PET-OMat-S+D3(BJ) (machine-learned potential) gives γ-indium(II) selenide (space group R3m, #160) a cell volume V (hexagonal axes, 12 atoms) of 351.5 Å³. r2SCAN+rVV10 gives Y2GeTe4 (space group Fd-3m, #227) a cell volume V (56 atoms) of 1986 Å³. r2SCANh predicts that Lu4Hf3O12 (space group P-1, #2) has a cell volume V (Z = 1) of 239.2 Å³. MACE-MPA-0 (machine-learned potential) predicts that Cs2K3NaO2Te (space group P-4m2) has a cell volume V of 324.7 Å³ and a number of formula units Z of 1. vdW-DF-cx gives berndtite (stannic sulfide) (space group P-3m1, #164) a cell volume V (Z = 1) of 68.11 Å³. r2SCAN+rVV10 gives CuTaW3Se2S6 (space group P6_3mc, #186) a cell volume V of 486.5 Å³ and a number of formula units Z of 2. SevenNet-l3i5 (machine-learned potential) gives Sn (space group Ia-3) a cell volume V of 519.7 Å³, a number of atoms in the cell of 16 and a volume per atom of 32.48 Å³. r2SCAN+D3(BJ)-ATM predicts that Sc3GaO6 (space group R3) has a cell volume V (hexagonal axes) of 354.4 Å³ and a number of atoms in the cell of 30. PET-MAD-S 1.6+D3(BJ) (machine-learned potential) gives Ga2AlAs3 (space group Imm2, #44) a cell volume V of 270.0 Å³, a number of formula units Z of 2 and a volume per atom of 22.50 Å³. PBE+U predicts that Sr2FeSb2O8 (space group C2/m, #12) has a cell volume V of 468.5 Å³ and a number of formula units Z of 2. MACE-MPA-0 (machine-learned potential) predicts that SnGe7Si4 (space group P1, #1) has a cell volume V (Z = 1) of 277.7 Å³. rVV10 gives V2NbCN2 (space group Pm, #6) a cell volume V of 63.69 Å³ and a number of atoms in the cell of 6. PET-OMAD-S (machine-learned potential) predicts that Ta3Nb3Pt2 (space group R32, #155) has a cell volume V (hexagonal axes) of 405.5 Å³ and a number of atoms in the cell of 24. EAM (force field) predicts that TaTiW8 (space group P-1, #2) has a cell volume V (Z = 1) of 162.1 Å³ and a volume per atom of 16.21 Å³. BEEF-vdW predicts that NiCrSb2 (space group P63/mmc) (remark: not the ground state) has a cell volume V (8 atoms) of 162.9 Å³. HSEsol gives LiAlSe2 (space group Pmc21) a cell volume V (Z = 2) of 180.9 Å³. HSE06+D3 gives ZnGa2S4 (space group P-3m1) a cell volume V of 288.4 Å³ and a number of formula units Z of 2. r2SCAN+rVV10 gives YPb2NbO6 (space group C2/m, #12) a cell volume V of 284.8 Å³ and a number of formula units Z of 2. PET-OMAD-S (machine-learned potential) predicts that titanium (Ti) (space group Im-3m, #229) has a cell volume V of 33.01 Å³ and a number of atoms in the cell of 2. LDA gives RuCoAs (space group P4/nmm) a cell volume V (Z = 2) of 75.13 Å³. PET-MAD-S 1.6 (machine-learned potential) predicts that Sc2InN3 (space group Immm) has a cell volume V (12 atoms) of 141.2 Å³. r²SCAN predicts that Li2Y2FeS5 (space group P3m1) has a cell volume V of 203.1 Å³, a number of atoms in the cell of 10 and a volume per atom of 20.31 Å³. r2SCAN+rVV10 predicts that CuPN2 (space group I-42d) has a cell volume V of 152.0 Å³ and a number of atoms in the cell of 16. r2SCAN-L gives TiMo (space group Fd-3m, #227) a cell volume V of 256.4 Å³, a number of formula units Z of 8 and a volume per atom of 16.02 Å³.